ScMgAl [P6_3/mmc, no. 194] by r2SCAN => energy above hull 57 meV/atom, cohesive energy 3.37 eV/atom, states at Fermi level 0.70 per eV per atom, unenhanced Sommerfeld coefficient 4.98 mJ/(mol K²), density 2.60 g/cm³
BaMg4In8 [I4/mmm] by r2SCAN => energy above hull 37 meV/atom, cohesive energy 2.40 eV/atom, states at Fermi level 0.38 per eV per atom, unenhanced Sommerfeld coefficient 11.4 mJ/(mol K²), density 5.73 g/cm³
Zr3Co2Pd [P4/mmm, no. 123] by r2SCAN => energy above hull 32 meV/atom, cohesive energy 5.51 eV/atom, states at Fermi level 0.68 per eV per atom, unenhanced Sommerfeld coefficient 9.60 mJ/(mol K²), density 8.01 g/cm³
Sr2Os3B5 [C2] by r2SCAN => energy above hull 0.0 meV/atom, cohesive energy 6.27 eV/atom, states at Fermi level 0.34 per eV per atom, unenhanced Sommerfeld coefficient 7.9 mJ/(mol K²), density 9.08 g/cm³, formation energy with spin-orbit coupling -0.372 eV/atom
hexagonal Sc3In by r2SCAN => energy above hull 0.0 meV/atom, cohesive energy 4.00 eV/atom, states at Fermi level 0.77 per eV per atom, unenhanced Sommerfeld coefficient 7.32 mJ/(mol K²), density 4.48 g/cm³; vs expt.: density 4.38 g/cm³ (hexagonal)
NiPd2Cu [P4/mmm, no. 123] by r2SCAN => energy above hull 43 meV/atom, cohesive energy 4.21 eV/atom, states at Fermi level 0.67 per eV per atom, unenhanced Sommerfeld coefficient 6.36 mJ/(mol K²), density 10.63 g/cm³
CoTe [P6_3/mmc, no. 194] by r2SCAN => energy above hull 86 meV/atom, cohesive energy 3.54 eV/atom, states at Fermi level 0.31 per eV per atom, unenhanced Sommerfeld coefficient 1.46 mJ/(mol K²), density 8.30 g/cm³, formation energy with spin-orbit coupling -0.032 eV/atom; vs expt.: density 8.8 g/cm³ (hexagonal, 298 K), formation enthalpy -37.6 kJ/mol (NiAs type, 298 K)
Ba2SrAg [Cmcm, no. 63] by r2SCAN => energy above hull 26 meV/atom, cohesive energy 2.31 eV/atom, states at Fermi level 0.99 per eV per atom, unenhanced Sommerfeld coefficient 9.36 mJ/(mol K²), density 4.08 g/cm³
Ce5Cm3N8 [R-3m, no. 166] by r2SCAN => energy above hull 5 meV/atom, cohesive energy 5.99 eV/atom, states at Fermi level 0.74 per eV per atom, unenhanced Sommerfeld coefficient 2.10 ×10⁻⁴ k_B/K per atom, density 9.93 g/cm³, net moment 0.00 μB per formula unit
Ta4Nb2Fe7 [R-3m] by r2SCAN => energy above hull 3 meV/atom, cohesive energy 6.02 eV/atom, states at Fermi level 0.79 per eV per atom, unenhanced Sommerfeld coefficient 24.3 mJ/(mol K²), density 11.57 g/cm³, formation energy with spin-orbit coupling -0.075 eV/atom
ScCo6Zn6 [Immm, no. 71] by r2SCAN => energy above hull 5 meV/atom, cohesive energy 3.30 eV/atom, states at Fermi level 0.33 per eV per atom, unenhanced Sommerfeld coefficient 10.3 mJ/(mol K²), density 7.68 g/cm³
AgAsSe [Pnma] by r2SCAN+rVV10 => energy above hull 48 meV/atom, cohesive energy 3.04 eV/atom, states at Fermi level 0.08 per eV per atom, unenhanced Sommerfeld coefficient 0.54 mJ/(mol K²), density 5.78 g/cm³